Computed values

r2SCAN+rVV10 predicts that AgCl$_{6}$MgSc [P312, trigonal] has a net spin moment of 0.00 Bohr magnetons per atom. r2SCAN+U gives BaCo2F6 [Fm-3m] a calculated minimum vertical gap between the valence and conduction bands of 3.83 eV. DFT-PBEsol gives hexagonal B$_{2}$Nb a lowest q = 0 optical phonon frequency ν$_{opt}$ (minus sign if imaginary) of 435.2 cm⁻¹ and an average distance an electron travels between collisions at room temperature of 7.656 nm. DFT (r2SCAN) gives AlCaF$_{6}$Rb [Imma, orthorhombic] a net spin moment of 0.00 Bohr magnetons per atom. r2SCAN+U, quasi-harmonic to first order predicts that Mn$_{7}$O$_{8}$ [Fm-3m, cubic] has an average linear thermal expansion coefficient at room temperature (r2SCAN+U) of 10.6 ppm/K, a r²SCAN+U average coefficient of linear thermal expansion between 300 and 1000 K of 11.8 ppm/K, a r2SCAN+U Grüneisen parameter γ at room temperature of 1.52 and a (∂p/∂T)_V (300 K, r2SCAN+U) of 4.57 MPa/K. hybrid DFT (HSE06) predicts that BeCO$_{3}$ [P2$_{1}$2$_{1}$2$_{1}$, orthorhombic] has a calculated band gap of 7.94 eV. DFT-PBEsol predicts that NiSi [Pnma, orthorhombic] (fixed PtSi cell) has a density of states N(E) averaged over approximately E$_{F}$ ± 0.2 eV of 0.335 states/eV per atom. r2SCAN+rVV10 gives Rb4Bi5Se10 [C2/m] a mass density of 5.81 g cm⁻³, an E$_{compound}$ − E$_{competing}$ phases of 43 meV atom⁻¹, an E$_{coh}$ per atom of 3.06 eV per atom and a DOS at the Fermi level of 0.72 per eV per atom.